Calculated properties

* amorphous Se-Ge-Te (24 at.% Ge and 11 at.% Te, balance Se): r2SCAN+rVV10 (remark: a learned potential made the glass; its conductivities tend to be high) k_min(300 K) in the Cahill-Pohl model 0.24 W/m·K, Cahill-Pohl minimum thermal conductivity at high temperature 0.24 W/m·K, longitudinal speed of sound 2.06 km/s, transverse sound velocity vt 1.11 km/s
* ScPtAuCu (space group Pmmm), on the lattice of ScPtNiCu: rMS-RPBEl electronic density of states near the Fermi level (within about 0.2 eV) 0.557 states/eV per atom, average band velocity magnitude at EF 3.971 10⁵ m/s
* ordered Hg0.5Zn0.5S (space group Cm), (0 1 0) face, 3.9 Å film: HSE CBM depth below vacuum 3.62 eV
* Rb3K2InBr6 (space group C2/m): r2SCAN+rVV10 E above hull 22 meV atom⁻¹, cohesive energy 3.08 eV/atom, mass density 3.42 g cm⁻³
* Cu3S2 (space group R32): r²SCAN shear modulus G 26 GPa, E 72 GPa
* VWSn (space group I4/mmm), (1 1 0) face, 4.5 Å film: r²SCAN electronic density of states near the Fermi level (within about 0.2 eV) 0.692 states/eV per atom, spin polarisation in the vicinity of the Fermi level -30.95 %, maximum local spin moment 1.576 μ_B
* La2Ni3AgSn4 (space group P-4m2): r²SCAN stiffness coefficient c11 157 GPa, stiffness coefficient c12 49.3 GPa, stiffness coefficient c13 78.2 GPa, stiffness coefficient c33 136 GPa, stiffness coefficient c44 32.5 GPa, stiffness coefficient c66 37.5 GPa
* Ga2GeSiSe2 (space group R3m): r2SCAN+rVV10 net magnetization 0.00 Bohr magnetons per atom
* Sb2F13 (space group P-1), (0 1 2) face, Sb termination above F: r2SCAN+rVV10 (remark: The work function lies outside the usual range, so it may be wrong) perpendicular relaxation of the outermost antimony atoms away from the slab's central plane -0.33 Å
* L12 Mn3Ir (space group Pm-3m), at 600 K: r²SCAN (remark: These force constants put the top of the spectrum at 283 cm⁻¹, where frozen waves give 303, so the fit is doubtful) 3rd-order/2nd-order force ratio in percent for thermal displacements with classical statistics 19, 100 × τ_4ph⁻¹/τ_total⁻¹ for heat-carrying modes 11, off-diagonal contribution to lattice thermal conductivity in percent 4
* Cu2Ga2SeTe3 (space group Cm): GGA-PBEsol (remark: doubtful: it relaxed to a cell whose proportions differ from the given one's by over 8%) formation energy per atom -0.27 eV/atom
* Na3Zn4F12 (space group Im-3): r²SCAN net magnetization 0.05 Bohr magnetons per atom